Calculated properties

formula; space group; theory; result
V4OF11; P1; r²SCAN+U; incompressibility 31 GPa
Mn3Ni8Al5; Pm-3m; r²SCAN; "site magnetic moment (max.) 3.63 μ_B; saturation magnetisation μ_0M_s 0.86 T; abs(P(E_F)) 45 %; magnetic energy difference ΔE = E_other − E_FM (lowest-energy other order) 59 meV per magnetic atom"